Computed values

PuAm<sub>2</sub>O<sub>6</sub> [P-3m1] by r2SCAN+U -> average volume per atom 13.1 Å^3/atom
Zr<sub>8</sub>Co<sub>2</sub>IrCu [C222], (0 1 0) surface plane, terminated by 4 Zr, with 2 Zr beneath and, on the other side, terminated by 2 Zr, with Co<sub>2</sub>IrCu beneath by r²SCAN -> mean E<sub>surf</sub> 1.87 J/m2, isotropic part of the mean tensile surface stress 0.8 N/m